Simulation summary

Crystal; Space group; Case; Functional; Remark; Result; lab value
NaLiMn₂F₆; R3, no. 146; -; HSE06; -; sizes of the largest moments within atomic spheres (Mn) 4.26 μB; -
beta-SnB₄O₇; -; -; r2SCAN; -; "energy above hull 0.0 meV/atom; cohesive energy 6.36 eV/atom; density 4.44 g/cm³; formation energy with spin-orbit coupling -2.364 eV/atom"; density = 4.44 g/cm³ (β, calculated from X-ray cell)
TaNb₂B₆; P6/mmm, no. 191; -; r2SCAN; -; "states at the Fermi level per eV per atom of its element (Ta 5d) 0.55; states at the Fermi level per eV per atom of its element (Nb 4d) 0.75; states at the Fermi level per eV per atom of its element (B 2p) 0.11"; -
DyIr₂Si₂; P4/nmm, no. 129; -; phonons alone in r²SCAN, at 300 K; -; mean free path of electrons at 300 K in r2SCAN 4.0 nm; -
BaCu₃S₃; R3̄, no. 148; Baᵢ[0], 28-atom supercell, elemental reference states; PET-OMAD-S (machine-learned potential); -; defect formation energy -3.0 eV; -
Zr₃Zn₂Al₃; Cmcm, no. 63; -; r2SCAN; metallic, and in good metals electrons carry most of the heat; "bulk over shear modulus 1.49; longitudinal sound speed 6.25 km/s; transverse sound speed 3.72 km/s; mean sound speed 4.12 km/s; Debye temperature 467 K; minimum lattice thermal conductivity 1.1 W/(m K)"; -
Ti₃VC₄; Cmmm, no. 65; -; PBEsol; -; energy of formation -0.8 eV per atom; -
NiP₂O₇; R3̄, no. 148; -; HSE06; -; "calculated least direct gap 2.75 eV; calculated band gap with spin-orbit coupling 2.62 eV"; -
Y₂Pt₂Ga; Immm, no. 71; -; r2SCAN; -; energy of formation -1.2 eV per atom; -
face-centered cubic Pd(100)/tetragonal ZrSiS(001) interface; -; -; r²SCAN+rVV10; -; "work of separation 2.18 J/m²; shortest distance across 2.21 Å; contact potential 0.29 eV"; -
Mg₃Al₂N₄; C2/c, no. 15; -; GW (G₀W₀@r²SCAN); -; "calculated least direct gap 4.78 eV; quasiparticle weight at valence top 0.79; quasiparticle weight at conduction bottom 0.82"; -
Cs₂Bi₂V₂WO₁₂; C2/c, no. 15; -; r2SCAN; -; net moment 0.0 μB per atom; -
GaZrF₅; P2₁/c, no. 14; -; HSE06; -; "electronic permittivity 2.93; refractive index 1.71; birefringence 0.075; reflectance below the gap 0.069; electronic polarisability 9.35 Å³ per formula unit"; -
V₄CdO₁₀; Amm2, no. 38; ε_[001] = +1.5%, uniaxial; HSE12; -; largest spin moment on one atom 0.786 μB; -
NdNiGa; Pnma, no. 62; -; r2SCAN; -; volume 19 Å³ per atom; -
R-3m Bi(0001) on P63/mmc Ti2GaN(0001); -; -; r²SCAN+rVV10; -; "work of separation 2.22 J/m²; shortest distance across 2.78 Å; contact potential -0.671 eV"; -
VCr₂C; Cmcm, no. 63; -; r2SCAN; -; "mean on site force constant (V) 176 N/m; mean on site force constant (Cr) 276 N/m; mean on site force constant (C) 204 N/m"; -
CsIrTe₂; P3̄m1, no. 164; -; r²SCAN+D3(BJ)-ATM; without LO-TO splitting; top optical phonon 177 cm⁻¹; -
YInWO₆; P4₂nm, no. 102; -; r²SCAN shifted to the HSE06 gap; -; "refractive index at 589 nm (across c) 2.16; refractive index at 589 nm (along c) 2.24"; -
Cu₂ZrGe; Cmcm, no. 63; -; r2SCAN; -; "electrons per atom (filled shells, Cu 3d) 9.7; band centre from the Fermi level (filled shells, Cu 3d) -3.65 eV; electrons per atom (filled shells, Zr 4d) 3.2; band centre from the Fermi level (filled shells, Zr 4d) -2.61 eV; electrons per atom (filled shells, Ge 4s) 1.4; band centre from the Fermi level (filled shells, Ge 4s) -9.60 eV"; -
Ta₄Ag; I4/m, no. 87; -; LDA; doubtful: it includes the strain energy of another functional's geometry; energy of formation 0.2 eV per atom; -
Cs₂NaNbOF₅; I4mm, no. 107; -; r2SCAN; -; "energy above hull 10 meV/atom; cohesive energy 4.70 eV/atom; density 4.67 g/cm³"; -
Li₂AgSb; F4̄3m, no. 216; -; r²SCAN shifted to the HSE06 gap; -; "direct absorption at 589 nm 31 per μm; efficiency of an ideal solar cell 0.5 μm thick by direct absorption 25.4 %"; -
Ba₂SnTe₂F₂; P4̄m2, no. 115; -; r²SCAN+rVV10; -; "field gradient Vzz (Ba) 6.08 ×10²¹ V/m²; field gradient's asymmetry (Ba) 0.18; quadrupole coupling size (Ba) 34.7 MHz; highest NQR line (Ba) 17.5 MHz; field gradient Vzz (Sn) -3.51 ×10²¹ V/m²; field gradient's asymmetry (Sn) 0.00"; -
Ba₅Sb₂OTe; P4/mmm, no. 123; -; MN12-SX; -; calculated smallest direct gap 1.001 eV; -
Ta₆Mo₅Sb; Immm, no. 71; -; r2SCAN; -; states at the Fermi level 0.46 per eV per atom; -
Rh₃IrS₆; P1̄, no. 2; -; r²SCAN+rVV10; -; net moment 0.0 μB per atom; -
film of face-centered cubic Pt(100) on cubic KNiF₃(100); -; -; r²SCAN+rVV10 with HSE06 band edges; this method failed a lab check: a barrier's change between two metals on one substrate; "electron barrier 3.57 eV; hole barrier 2.67 eV"; -
SrSnH₆; Fm3̄m, no. 225; -; r2SCAN; -; hole mass (harmonic mean over directions) 0.970 m_e; -
Mg₂ZnSeS₂; Cmc2₁, no. 36; at 300 kelvin; r2SCAN; -; "frequency below which heat is carried (50%) 45 cm-1; frequency below which heat is carried (90%) 139 cm-1"; -
ZnTe; -; F hopping between interstitial positions, singly negative; HSE06; this method missed its lab check; migration barrier (in all three dimensions) 0.89 eV; -
BaSm₂CoO₅; Immm, no. 71; -; HSE06; -; "electronic permittivity 4.20; refractive index 2.05; birefringence 0.025; reflectance below the gap 0.118; electronic polarisability 16.1 Å³ per formula unit"; -